Zr3SeS2 (R32) by WC -> formation energy per atom -1.72 eV/atom
SnGaInAg (Pmm2) by r2SCAN -> plasma frequency ω_p 7.80 eV, r.m.s. Fermi speed 12.1 ×10⁵ m/s, figure of merit ρ_0λ 10.3 ×10⁻¹⁶ Ω m², minimum plasma energy ħω_p 7.45 eV, ħω_p (max) 8.37 eV, figure of merit ρλ along the optimal transport axis 9.47 ×10⁻¹⁶ Ω m²
Bi6Ca4O13 (Amm2) by r2SCAN (remark: signs depend on the cell's orientation) -> ionic contribution to the Pockels coefficient r51 -5.96 pm/V, ionic contribution to the Pockels coefficient r23 -0.39 pm/V, ionic contribution to the Pockels coefficient r33 -0.77 pm/V, ionic contribution to the Pockels coefficient r42 1.74 pm/V, ionic contribution to the Pockels coefficient r13 -0.31 pm/V
Al2W3O12 (Pbcn) by r2SCAN -> hydrostatic pressure coefficient of the energy gap 30.3 meV/GPa, theoretical dE_g/d ln V -1.60 eV, bulk modulus of elasticity 52.8 GPa
IrNi5 (Amm2) by r2SCAN -> absolute value of the spin moment μ_S at the Ir site (SOC included) 0.71 μ_B, total spin magnetic moment with spin-orbit coupling 4.54 μB per formula unit
MoAs2O7 (P21/c) by r²SCAN+U+rVV10 -> energy above hull (E_hull) 30 meV atom⁻¹, density 4.27 g/cm3
Si, interstitial As diffusion, diamond-cubic, singly negative by CCSD(T) embedded in RPA+ (remark: HSE06's gap at that k-point is only 0.49 eV in one structure, and the RPA is unsure at small gaps; The program warned of gap_may_close) -> three-dimensional diffusion barrier 0.61 eV
film of 1:2 ordered perovskite Ba3MgNb2O9(11-20) on monoclinic ZnWO4(110) by r²SCAN+rVV10 -> W_sep 1.48 J/m^2, shortest interatomic distance across the interface 1.79 angstrom, dipole potential step across the interface -1.04 eV
RuGd3O7 (Cmc21), absolute temperature 300 K by r2SCAN -> upper cut-off frequency enclosing 50% of the integrated spectral thermal conductivity κ(ω) 51 cm^-1, upper cut-off frequency enclosing 90% of the integrated spectral thermal conductivity κ(ω) 274 cm^-1
WTi2O6 (C2) by PBEsol+SOC -> total magnetic moment per atom 0.13 μB/atom
ordered Mg0.5Zn0.5O (R3m), uniaxial [11-20] strain of -1.5% by PET-OMat-S+D3(BJ) (machine-learned potential) -> isotropic average of the lattice thermal conductivity tensor at room temperature 43.06 W/(m K), 300 K lattice thermal conductivity (LTC) transverse to the c axis 48.96 W/(m K), lattice contribution to the c-axis thermal conductivity at room temperature 31.26 W/(m K), direction-averaged lattice contribution to the thermal conductivity at room temperature with every element isotopically pure 47.08 W/(m K)
Ta5B6 on a c-BN(110) substrate by r²SCAN with HSE06 band edges (remark: this method failed its lab check) -> n-type Schottky barrier 2.91 eV, p-type Schottky barrier 2.87 eV
LiHoS2 (R-3m) by r2SCAN -> Fröhlich polaron constant α of conduction electrons 1.69, polaron binding energy E_pol (electron) 74 meV, electron-polaron mass m_pol 0.66 m0, dimensionless Fröhlich hole–phonon coupling constant 2.79, polaron binding energy for holes 124 meV, mean polar LO phonon energy 43 meV
Pb2BO3Br (P321), Pm_Pb defect, at the chemical potential limit most favorable to the defect by r²SCAN with HSE06 band edges -> energy of formation for net charge +1 with the electron chemical potential at the VBM -1.41 eV, energy of formation for net charge 0 with the electron chemical potential at the VBM 2.18 eV, energy of formation for net charge -1 with the electron chemical potential at the VBM 6.20 eV
C24H40N2Si2 (P-1) by r2SCAN -> non-SOC r2SCAN band gap 3.57 eV
half-Heusler PtScSb (F-43m) by r²SCAN + SOC (remark: The undoped crystal's own electrons and holes change the coefficient by 10 μV/K or more up to 10¹⁸ per cm³ at 600 K and up to 10¹⁹ at 900 K, and the second set's often at heavier doping and lower temperature too. Those values hang on the gap, and on giving electrons and holes the same relaxation time. HSE06 gives these bands a gap of 0.79 eV) -> intrinsic conductivity normalised by the relaxation time τ at room temperature 4.2e-05 ×10¹⁸ per Ω m s, intrinsic conductivity normalised by the relaxation time τ at 600 K 0.035 ×10¹⁸ per Ω m s, intrinsic conductivity normalised by the relaxation time τ at 900 K 0.42 ×10¹⁸ per Ω m s
(010)-oriented Sc2GeAs surface (Cmcm) by r2SCAN -> γ_surf 0.85 J/m^2
Pt4HfScGe2 (Amm2) by r2SCAN -> R at λ = 450 nm 50 %, R at λ = 550 nm 50 %, R at λ = 633 nm 48 %, R at λ = 650 nm 48 %
CuSeO3 (P-1) by r2SCAN -> 11 component of the elastic stiffness tensor in Voigt notation 94.8 GPa, 12 component of the elastic stiffness tensor in Voigt notation 18.1 GPa, 13 component of the elastic stiffness tensor in Voigt notation 27.0 GPa, 22 component of the elastic stiffness tensor in Voigt notation 19.0 GPa, 23 component of the elastic stiffness tensor in Voigt notation 18.1 GPa, 33 component of the elastic stiffness tensor in Voigt notation 67.4 GPa
Cu2RhLa8 (C2/m) by r2SCAN -> imaginary dielectric function ε_2 (interband only) at 3 eV 11, imaginary dielectric function ε_2 (interband only) at 5 eV 5.2
Ga4Pd2RuCa (R-3m) by r2SCAN -> ρλ figure of merit along the worst transport axis 56.3 ×10⁻¹⁶ Ω m²
SnIn2Mg5 (I4/mmm) by r2SCAN -> R at λ = 450 nm 81 %, R at λ = 550 nm 80 %, R at λ = 633 nm 77 %, R at λ = 650 nm 77 %
ordered ZrAs0.75P0.25 (R-3m) by r2SCAN -> main component V_zz of the EFG tensor at P 0.15 ×10²¹ V/m², EFG asymmetry parameter η at the P site 0.00
SnGaPt2Mg4 (P-6m2), uniaxial [1-100] strain of -0.5% by HSE06 -> density of states within about 0.2 eV of the Fermi energy 0.145 states/eV per atom